First-principles data

[r2SCAN] monoclinic Ge4 Si3 (space group No. 12), at p = 4 GPa (remark: doubtful): mean electron mass = 0.26 electron masses
[r2SCAN+rVV10] monoclinic Dy1 S6 Sm2 Tl3 (space group No. 12): mean electron mass = 0.91 electron masses
[r2SCAN] tetragonal Ba1 Na2 Se4 Si1 (space group No. 121): mean electron mass = 0.45 electron masses
[r2SCAN] monoclinic O2 Rb1 Sb1 (space group No. 15): mean electron mass = 0.94 electron masses